Computed values

r²SCAN+rVV10 run on Li2AgScI6 (lithium silver scandium iodide) in R3 finished: electron effective mass = 4.60 m_e
r²SCAN+U+rVV10 run on CsTlCoCl4 (cesium thallium cobalt chloride) in P21/m finished: electron effective mass = 49.00 m_e
r²SCAN+U run on Sr2MnMoO6 (strontium manganese molybdenum oxide) in I4/m finished: electron effective mass = 2.70 m_e
DFT (PBEsol) run on KNaZr2O6 in Cm finished: electron effective mass = 1.13 m_e
r2SCAN meta-GGA run on ordered Cs0.5Rb0.5HgF4 in I-4 finished: electron effective mass = 25.00 m_e
r2SCAN meta-GGA run on Ag5SbO5 in C2/m finished: electron effective mass = 0.71 m_e
MS-PBEl run on AlPO2Se2 in P1 finished: electron effective mass = 0.87 m_e
r²SCAN+rVV10 run on InB2N3 in P63/m, at 3 GPa finished: electron effective mass = 0.28 m_e
r2SCAN meta-GGA run on half-Heusler YNiBi in F-43m finished: electron effective mass = 0.62 m_e
HSE06 hybrid DFT run on Al2Se3S2 in Cm, ε_[010] = -2%, uniaxial finished: electron effective mass = 0.60 m_e
r²SCAN+D3(BJ) run on LiYOSe in R3m finished: electron effective mass = 0.52 m_e
DFT-LDA run on MgNbFeAl intermetallic in F-43m finished: electron effective mass = 0.32 m_e
DFT (PBEsol) run on ordered Hg0.2Zn0.8S0.4Te0.6 in Cm, -2.25% (001) biaxial strain, out-of-plane dimension fixed finished: electron effective mass = 0.09 m_e
r2SCAN meta-GGA run on ZnPt3O6 (zinc platinum oxide) in Cmmm finished: electron effective mass = 2.30 m_e
r2SCAN meta-GGA run on α-Bi2Ti4O11 finished: electron effective mass = 1.60 m_e
r2SCAN meta-GGA run on Na2HgPdF8 (sodium mercury palladium fluoride) in P2/m finished: electron effective mass = 8.20 m_e